First-principles data

Q: What does HSE06 with spin–orbit coupling give for the InGaAs (In content 56.25%)/InAlAs (In content 75%) heterojunction, pseudomorphic on InAs(001)?
A: The ΔEc (In0.75Al0.25As relative to In0.5625Ga0.4375As) is 0.247 eV, the ΔEv (In0.5625Ga0.4375As relative to In0.75Al0.25As) is 0.219 eV, the computed bandgap of In0.5625Ga0.4375As is 0.208 eV and the computed bandgap of In0.75Al0.25As is 0.674 eV.

Task: estimate the HSE06 with spin–orbit coupling result for Ge0.96875Sn0.03125/Si0.46875Ge0.4375Sn0.09375 on Ge(001).
Answer: ΔEc (Si0.46875Ge0.4375Sn0.09375 relative to Ge0.96875Sn0.03125) -0.105 eV, ΔEv (Ge0.96875Sn0.03125 relative to Si0.46875Ge0.4375Sn0.09375) 0.279 eV, computed bandgap of Ge0.96875Sn0.03125 0.614 eV and computed bandgap of Si0.46875Ge0.4375Sn0.09375 0.788 eV

Task: estimate the HSE06 with spin–orbit coupling result for the ZnCdSe (Zn content 43.75%)/Hg0.25Zn0.1875Mg0.5625Se heterojunction, pseudomorphic on InP(001).
Answer: ΔEc (Hg0.25Zn0.1875Mg0.5625Se relative to Zn0.4375Cd0.5625Se) 0.114 eV, ΔEv (Zn0.4375Cd0.5625Se relative to Hg0.25Zn0.1875Mg0.5625Se) 0.208 eV, computed bandgap of Zn0.4375Cd0.5625Se 1.68 eV and computed bandgap of Hg0.25Zn0.1875Mg0.5625Se 2.01 eV

Q: What does HSE06 with spin–orbit coupling give for the ZnCdSe (Zn content 18.75%)/Zn0.375Cd0.25Mg0.375Se heterojunction, pseudomorphic on CdS0.125Se0.875(001)?
A: The ΔEc (Zn0.375Cd0.25Mg0.375Se relative to Zn0.1875Cd0.8125Se) is 0.545 eV, the ΔEv (Zn0.1875Cd0.8125Se relative to Zn0.375Cd0.25Mg0.375Se) is 0.171 eV, the computed bandgap of Zn0.1875Cd0.8125Se is 1.46 eV and the computed bandgap of Zn0.375Cd0.25Mg0.375Se is 2.18 eV.

Task: estimate the HSE06 with spin–orbit coupling result for the In0.0625Al0.9375As0.625Sb0.375/InGaAs (In content 50%) heterojunction, pseudomorphic on InP(001).
Answer: ΔEc (In0.5Ga0.5As relative to In0.0625Al0.9375As0.625Sb0.375) -0.817 eV, ΔEv (In0.0625Al0.9375As0.625Sb0.375 relative to In0.5Ga0.5As) -0.0842 eV, computed bandgap of In0.0625Al0.9375As0.625Sb0.375 1.55 eV and computed bandgap of In0.5Ga0.5As 0.652 eV

Q: What does HSE06 with spin–orbit coupling give for the In0.25Al0.75As0.875Sb0.125/AlAsSb (Sb content 25%) heterojunction, pseudomorphic on In0.4375Al0.5625As(001)?
A: The ΔEc (AlAs0.75Sb0.25 relative to In0.25Al0.75As0.875Sb0.125) is -0.137 eV, the ΔEv (In0.25Al0.75As0.875Sb0.125 relative to AlAs0.75Sb0.25) is -0.027 eV, the computed bandgap of In0.25Al0.75As0.875Sb0.125 is 1.710 eV and the computed bandgap of AlAs0.75Sb0.25 is 1.546 eV.

Task: estimate the HSE06 with spin–orbit coupling result for the MgSSe (Se content 81.25%)/InAsP (P content 37.5%) heterojunction, pseudomorphic on Zn0.125Mg0.875Se(110) (remark: this method failed a lab check: barrier for electrons).
Answer: ΔEc (InAs0.625P0.375 relative to MgS0.1875Se0.8125) -0.971 eV

Task: estimate the HSE06 with spin–orbit coupling result for the gallium nitride/In0.0625Al0.5625Ga0.375N heterojunction, pseudomorphic on GaN(10−10).
Answer: ΔEc (In0.0625Al0.5625Ga0.375N relative to GaN) 0.371 eV, computed bandgap of GaN 3.22 eV and computed bandgap of In0.0625Al0.5625Ga0.375N 3.81 eV

Q: What does HSE06 with spin–orbit coupling give for the InGaAs (In content 50%)/GaAsSb (Sb content 50%) heterojunction, pseudomorphic on InP(001)?
A: The ΔEc (GaAs0.5Sb0.5 relative to In0.5Ga0.5As) is 0.447 eV, the ΔEv (In0.5Ga0.5As relative to GaAs0.5Sb0.5) is -0.357 eV, the computed bandgap of In0.5Ga0.5As is 0.652 eV and the computed bandgap of GaAs0.5Sb0.5 is 0.741 eV.

Q: What does HSE06 with spin–orbit coupling give for the aluminum nitride/AlGaN (Al content 50%) heterojunction, pseudomorphic on AlN(10−10)?
A: The ΔEc (Al0.5Ga0.5N relative to AlN) is -0.707 eV, the computed bandgap of AlN is 5.635 eV and the computed bandgap of Al0.5Ga0.5N is 4.470 eV.

Q: What does HSE06 with spin–orbit coupling give for the magnesium sulfide/HgZnSe (Hg content 6.25%) heterojunction, pseudomorphic on GaAs(001)?
A: The ΔEc (Hg0.0625Zn0.9375Se relative to MgS) is -0.751 eV, the ΔEv (MgS relative to Hg0.0625Zn0.9375Se) is -1.710 eV, the computed bandgap of MgS is 4.534 eV and the computed bandgap of Hg0.0625Zn0.9375Se is 2.073 eV.

Task: estimate the HSE06 with spin–orbit coupling result for the In0.375Al0.625P0.75Sb0.25/gallium arsenide heterojunction, pseudomorphic on GaAs(110).
Answer: ΔEc (GaAs relative to In0.375Al0.625P0.75Sb0.25) 0.024 eV, ΔEv (In0.375Al0.625P0.75Sb0.25 relative to GaAs) 0.015 eV, computed bandgap of In0.375Al0.625P0.75Sb0.25 1.266 eV and computed bandgap of GaAs 1.304 eV

Task: estimate the HSE06 with spin–orbit coupling result for the InGaAs (In content 75%)/AlAsSb (Sb content 37.5%) heterojunction, pseudomorphic on InP(001).
Answer: ΔEc (AlAs0.625Sb0.375 relative to In0.75Ga0.25As) 0.937 eV, ΔEv (In0.75Ga0.25As relative to AlAs0.625Sb0.375) 0.137 eV, computed bandgap of In0.75Ga0.25As 0.448 eV and computed bandgap of AlAs0.625Sb0.375 1.523 eV

Q: What does HSE06 with spin–orbit coupling give for the HgCdSe (Hg content 37.5%)/AlGaSb (Al content 6.25%) heterojunction, pseudomorphic on GaSb(110) (remark: this method failed a lab check: barrier for electrons)?
A: The ΔEc (Al0.0625Ga0.9375Sb relative to Hg0.375Cd0.625Se) is 0.994 eV.

Task: estimate the a dielectric-dependent hybrid with spin–orbit coupling result for the β-Ga2O3/β-AlIn0.25Ga0.75O3 heterojunction, pseudomorphic on β-AlIn0.25Ga0.75O3(010).
Answer: ΔEc (β-AlIn0.25Ga0.75O3 relative to β-Ga2O3) 0.622 eV, computed bandgap of β-Ga2O3 5.113 eV and computed bandgap of β-AlIn0.25Ga0.75O3 5.796 eV

Task: estimate the HSE06 with spin–orbit coupling result for the silicon/Si0.875Ge0.0625Sn0.0625 heterojunction, pseudomorphic on Si(001).
Answer: ΔEc (Si0.875Ge0.0625Sn0.0625 relative to Si) -0.002 eV, ΔEv (Si relative to Si0.875Ge0.0625Sn0.0625) -0.299 eV, computed bandgap of Si 1.123 eV and computed bandgap of Si0.875Ge0.0625Sn0.0625 0.822 eV